DFT results

[r2SCAN] InBaF₅ (space group C2/c): convex hull distance ΔE_hull = 69 meV/atom, cohesive energy per atom = 4.65 eV per atom, volumetric mass density = 4.15 g cm⁻³
[r2SCAN] Li₄Ge₉O₂₀ (space group C2): convex hull distance ΔE_hull = 32 meV/atom, cohesive energy per atom = 4.87 eV per atom, volumetric mass density = 4.50 g cm⁻³